Simulation summary

crystal; space group; method; result
AlCuSeTe; Cc; MACE-MPA-0+D3(BJ) (machine-learned potential); "conventional cell volume 385.4 Å³; number of formula units Z 4"
SrPt2SiAl; I-4m2; HSE03; "cell volume V 193.8 Å³; number of atoms in the cell 10; volume per atom 19.38 Å³"